| Formula | Symmetry | System | Method | Remark | Result |
|---|---|---|---|---|---|
| In2BiTe | R-3m | - | r²SCAN+rVV10 | - | formation energy -0.19 eV per atom |
| Mg6LaSc | P4/mmm | - | HISS | - | density of states within about 0.2 eV of the Fermi level 0.409 states/eV per atom |
| ordered Ga0.25Al0.75Sb0.75As0.25 | Pmm2 | -1.5% biaxial strain in the (100) plane | DFT-HSE06 | without LO-TO splitting | highest zone-center phonon 358 cm⁻¹ |
| argyrodite ClLi6O5P | - | - | DFT-r2SCAN | - | nearest neighbours (P–O) 1.54 Å; nearest neighbours (Li–O) 1.92 Å; nearest neighbours (Li–Cl) 2.90 Å |
| CrTiNbO6 | P-421m | - | r²SCAN+U | - | density 4.96 g/cm³; energy above competing phases 4 meV/atom |
| PtRu5Sc6 | Immm | - | DFT-r2SCAN | - | colour CIELAB (L*) 72; colour CIELAB (a*) -2; colour CIELAB (b*) 5; colour CIELAB (C*) 5 |
| Ba2H10Mg3 | C2/m | - | DFT-r2SCAN | - | hole mass (at 5° from c) 1.2 m_e; hole mass (along b) 1.8 m_e; hole mass (at 5° from the normal to the bc plane) 9.3 m_e |
| Sr5CaRu3H18 | Imm2 | - | DFT-r2SCAN | - | magnetic moment 0.00 μB per atom |
| C8H14O12Sr2 | P2_1/c | - | r²SCAN+rVV10 | - | mean Bader basin volume (Sr) 16.5 Å³; mean Bader basin volume (H) 3.7 Å³; mean Bader basin volume (C) 6.2 Å³; mean Bader basin volume (O) 16.6 Å³ |
| PbLa3VO8 | Cmcm | at 600 K | DFT-r2SCAN | - | cubic forces at classical thermal displacements percent of harmonic 23; four phonon percent of heat carrying phonons scattering 16; tunnelling percent of conductivity 36 |
| C5H12N2S | C2/c | - | r²SCAN+rVV10 shifted to the HSE06 gap | - | refractive index at 589 nm (at 34° from a) 1.61; refractive index at 589 nm (at 28° from c) 1.80; refractive index at 589 nm (along b) 1.89 |
| Co5Mn3O16 | Cm | - | r²SCAN+U | - | theoretical least direct gap slope with log volume 1.82 eV; log moment slope with log volume 0.93; hydrostatic bulk modulus 154 GPa |
| K2LiGaF6 | Fm-3m | interstitial Ga | r²SCAN with HSE06 band edges | - | transition level above valence band (+3/+1) 5.67 eV; transition level below conduction band (+3/+1) 3.36 eV; transition level above valence band (+1/0) 6.70 eV; transition level below conduction band (+1/0) 2.33 eV; transition level above valence band (0/-1) 7.01 eV; transition level below conduction band (0/-1) 2.02 eV |
| CuSbSe3Sr | P2_1/m | - | r²SCAN+rVV10 | - | electrons per atom (filled shells, Cu 3d) 9.8; band centre from the valence band top (filled shells, Cu 3d) -2.03 eV; electrons per atom (filled shells, Sb 5s) 2.0; band centre from the valence band top (filled shells, Sb 5s) -8.67 eV; electrons per atom (filled shells, Sb 5p) 2.3; electrons per atom (filled shells, Se 4p) 4.9 |
| C14H24N6O12S2Zn | P-1 | - | r²SCAN+rVV10 | - | energy above hull 158 meV/atom; cohesive energy 4.55 eV/atom; density 1.93 g/cm³ |
| IrCu2Al4 | Cmmm | - | DFT-r2SCAN | - | resistivity times mean free path along worst axis 20.9 ×10⁻¹⁶ Ω m² |
| Pd5AuInBi | Immm | - | DFT-r2SCAN | doubtful | density of states within about 0.4 eV of the Fermi level 0.408 states/eV per atom |
| Cr2GeN | R-3m | - | DFT-r2SCAN | - | magnetic moment 0.00 μB per atom |
| BeMg13P28SiSn13 | P1 | - | r²SCANh | - | formation energy -0.41 eV per atom |
| In5Ni2 | C2/m | - | DFT-PBEsol | - | formation energy 0.07 eV per atom |
| Ba3Ga2SiSn | Imm2 | - | DFT-r2SCAN | - | states at Fermi level with spin-orbit coupling 0.33 per eV per atom |
| AgB2Cd2O6 | P-1 | - | DFT-r2SCAN | - | electron effective mass 8.80 electron masses |
| BiNSnSr2 | P4/mmm | - | r²SCAN+rVV10 | - | plasma frequency 3.65 eV; rms Fermi velocity 7.41 ×10⁵ m/s; resistivity times mean free path 28.4 ×10⁻¹⁶ Ω m²; lowest plasma frequency 3.56 eV; highest plasma frequency 3.81 eV; resistivity times mean free path along best axis 28.1 ×10⁻¹⁶ Ω m² |
| Sb(0001)/MgTiO3(10−14) | - | - | r²SCAN+rVV10 | - | spacing 2.25 Å |